First-principles data

[r²SCAN] Pd8Si (C2/m): total magnetic moment = 0.00 μB/formula unit
[r²SCANh] gamma-TaON: total magnetic moment = 0.00 μB/formula unit
[r²SCAN] BaLa2IrO8 (P2/m): total magnetic moment = 0.00 μB/formula unit
[GGA-PBE] Co12MnV13 (R-3m): total magnetic moment = 0.00 μB/formula unit
[r²SCAN+SOC] VAuAl (P63/mmc) (remark: not the ground state): total magnetic moment = 2.63 μB/formula unit
[PBEsol+D3(BJ)] Pb2ZnCuO6 (R3) (remark: doubtful: the run may have ended in a false, metastable or unconverged electronic or spin state): total magnetic moment = 0.00 μB/formula unit
[r²SCAN+U] Mn2CuAc3O9 (P-3m1): total magnetic moment = 6.0 μB/formula unit
[optB88-vdW] NbVO4 (P2_1/c) (remark: other calculations of this phase find no net moment): total magnetic moment = 1.99 μB/formula unit
[r²SCANh] IrSn7HfGa15O40 (P1): total magnetic moment = 0.00 μB/formula unit
[GGA-PBEsol] AuUC2 (P4/nmm) (remark: another spin order may be lower): total magnetic moment = 1.22 μB/formula unit
[r²SCAN+U] Fe5P4O16 (P-1): total magnetic moment = 0.00 μB/formula unit
[r²SCAN] UGd4N5 (I4/m): total magnetic moment = 0.00 μB/formula unit